{"formula": "Zr3Ca5F22", "sg": "P2_12_12", "xc": "r2SCAN", "refractive indices for light polarised (along a)": 1.589, "refractive indices for light polarised (along b)": 1.567, "refractive indices for light polarised (along c)": 1.557}
{"formula": "Cd2TeSe", "sg": "I-42d", "xc": "r2SCAN", "refractive indices for light polarised (across c)": 2.657, "refractive indices for light polarised (along c)": 2.665}
{"formula": "BiBa4PO", "sg": "I4mm", "xc": "r2SCAN", "refractive indices for light polarised (across c)": 2.862, "refractive indices for light polarised (along c)": 2.774}
{"formula": "La(CO3)F (lanthanum fluorocarbonate)", "sg": "P-62m", "xc": "r2SCAN", "refractive indices for light polarised (across c)": 1.720, "refractive indices for light polarised (along c)": 1.843}